We ran PET-OMat-S (machine-learned potential) on Mn₃CrMo₄ (space group P4/mmm) and found that its unit cell volume is 107.5 Å³ and its number of formula units Z is 1.
When InPt₅ (space group P6̄2m) is calculated with PET-OMAD-S (machine-learned potential), the cell volume V (6 atoms) is 94.16 Å³.